Calculated properties

At the r²SCAN+U level, copper metaborate CuB₂O₄ (remark: the magnetic order is undecided) shows a magnetic moment of 0.67 μB per formula unit. At the DFT (LDA) level, TaCrMo4N6 (P3m1) shows a net magnetic moment of 0.00 μB per formula unit. At the DFT (r2SCAN) level, LaKRbSbO<sub>5</sub> (P4/nmm) shows a total magnetic moment of 0.00 μB/formula unit. According to r²SCAN+U, CaFeF6 (C2) (remark: the magnetic order is undecided) has a magnetic moment of 4.0 μB/formula unit. At the DFT-PBE level, In<sub>3</sub>CoLu<sub>8</sub> (P6<sub>3</sub>mc) shows a magnetic moment of 0.00 μB/formula unit. At the DFT (r2SCAN) level, ZrHfNaN<sub>3</sub> (C2/m) shows a net magnetic moment of 0.00 μB per formula unit. According to r²SCAN+rVV10, AlOF (Pmmn) has a net moment per formula unit of 0.00 μB. At the LDA (VWN) level, CdGaFe<sub>6</sub> (P4/mmm) (remark: another spin order may be lower) shows a total magnetic moment of 14.40 μB per formula unit. According to DFT (r2SCAN), Sn<sub>2</sub>In<sub>3</sub>Fe<sub>2</sub>Hf<sub>4</sub> (P2/m) has a total magnetic moment per formula unit of 0.00 μB. According to r²SCAN+D4, defect chalcopyrite Ga<sub>2</sub>ZnS<sub>4</sub> (I-4) has a magnetic moment per formula unit of 0.00 μB. At the DFT (r2SCAN) level, VCu<sub>2</sub>KS<sub>4</sub> (Ama2) shows a total magnetic moment per formula unit of 0.00 μB. According to PBE+U, Cd<sub>4</sub>PdGd (Cmcm) (remark: another spin order may be lower) has a total magnetic moment of 7.39 μB/formula unit. According to r²SCAN-L, VWNbO<sub>9</sub> (P3m1) (remark: another spin order may be lower) has a magnetic moment of 1.98 μB per formula unit. According to DFT (LDA), Ni<sub>2</sub>MnRhSe<sub>8</sub> (C2/m) (remark: not the ground state) has a total spin moment of 2.50 μB/formula unit. According to r²SCAN+U, GaMnF<sub>5</sub> (C2/c) has a total magnetic moment of 0.00 μB per formula unit. According to DFT (r2SCAN), CaY5As4 (P-3m1) has a magnetic moment of 0.01 μB per formula unit. At the hybrid DFT (HSE06) level, HfGa<sub>2</sub>ZnN<sub>4</sub> (Pmn2<sub>1</sub>) shows a magnetic moment of 0.00 μB per formula unit. At the DFT (r2SCAN) level, KClO3 (P-43m) shows a total magnetic moment per formula unit of 0.00 μB. According to MS-B86bl, Mn4CP (I422) (remark: another spin order may be lower) has a total magnetic moment of 8.85 μB per formula unit. At the DFT-PBEsol level, Heusler SnRh<sub>2</sub>Mn (Fm-3m) (remark: other calculations of this phase find no net moment) shows a total magnetic moment per formula unit of 4.69 μB. At the r²SCAN+U level, Ni5O4(AsO4)2 (C2) shows a total magnetic moment of 2.00 μB per formula unit. According to DFT (LDA), MnCoAs (P4/nmm) (remark: other calculations of this phase find no net moment) has a total spin moment of 2.87 μB per formula unit. At the DFT-PBEsol level, PdCo (R-3m) shows a total spin moment per formula unit of 2.15 μB. According to DFT (r2SCAN), ScRh3Al2 (P-3m1) has a magnetic moment per formula unit of 0.00 μB. According to r²SCAN+U, CoF (P1) has a magnetic moment of 0.00 μB/formula unit. At the DFT-PBEsol level, AlTb<sub>2</sub> (P6<sub>3</sub>/mmc) (remark: 4f moments left out) shows a net moment of 0.00 μB/formula unit. According to LDA+U+SOC, Al<sub>4</sub>Ga<sub>3</sub>InEu<sub>2</sub>Ba<sub>2</sub> (I4mm) (remark: another spin order may be lower) has a total spin moment of 13.96 μB/formula unit. According to HSE06+D3, C<sub>3</sub>O<sub>3</sub>N<sub>3</sub>Cl<sub>3</sub> (C2/c) has a total magnetic moment of 0.00 μB per formula unit. At the r²SCAN+U level, Al<sub>4</sub>CoZnO<sub>8</sub> (F-43m) shows a total spin moment of 0.00 μB/formula unit. According to DFT (r2SCAN), Fe<sub>2</sub>MnAs (Cmcm) has a total spin moment of 0.00 μB per formula unit. According to DFT (r2SCAN), GaCoFe<sub>2</sub> (Fm-3m) has a total spin moment of 6.95 μB per formula unit. At the r²SCAN+rVV10 level, Ca<sub>2</sub>BaSb<sub>2</sub> (P-3m1) shows a total magnetic moment per formula unit of 0.00 μB.